DFT results

Crystal, Symmetry, Theory, Result
CdCuO2, P-4m2, DFT-PBEsol, unit cell volume (Z = 1) 46.94 Å³
2H delafossite cuprous aluminate, -, rigid-ion Morse (force field), unit cell volume (Z = 2) 78.71 Å³
Li9Bi2Sb, Immm, PET-MAD-S 1.6 (machine-learned potential), unit cell volume (24 atoms) 438.7 Å³
Cd3HgSe4, Cm, rev-vdW-DF2, unit cell volume 470.3 Å³; number of formula units Z 2
Na2PtIBr5, P1, rVV10, unit cell volume (Z = 1) 261.2 Å³
PtCo2Ni2Si10, R3m, DFT (LDA), unit cell volume (hexagonal axes) 590.5 Å³; number of atoms in the cell 45
Cd2ZnS2Te, P3m1, PET-OMat-S (machine-learned potential), unit cell volume (Z = 1) 163.6 Å³
BaSi2 (barium disilicide), P4_332, r2SCAN+rVV10, unit cell volume (Z = 4) 302.8 Å³; volume per atom 25.23 Å³
β-silver(I) molybdate, -, r2SCAN+rVV10, unit cell volume 789.0 Å³; number of formula units Z 8; volume per atom 14.09 Å³
La2NiZn, Amm2, hybrid DFT (HSE06), unit cell volume 209.5 Å³; number of formula units Z 2
Pd3Pt3NiSn, Amm2, SevenNet-l3i5 (machine-learned potential), unit cell volume 249.8 Å³; number of atoms in the cell 16
ZrWN2O2, C2/m, MACE-MPA-0+D3(BJ) (machine-learned potential), unit cell volume 344.3 Å³; number of formula units Z 4; volume per atom 14.35 Å³